Q: What does r2SCAN+rVV10 give for SrZnSbI in R-3m?
A: The DOS at EF with SOC is 0.004 per eV per atom.

Task: estimate the r²SCAN result for intermetallic Y2PtGa in P21/m.
Answer: DOS at EF with SOC 0.70 per eV per atom

Task: estimate the r²SCAN result for intermetallic Ni2RhIr in Pmm2.
Answer: DOS at EF with SOC 1.18 per eV per atom and cohesive energy per atom with spin-orbit coupling (SOC) 5.17 eV per atom

Task: estimate the r²SCAN result for intermetallic HfFeCo2 in R-3m.
Answer: DOS at EF with SOC 0.84 per eV per atom and cohesive energy per atom with spin-orbit coupling (SOC) 5.19 eV per atom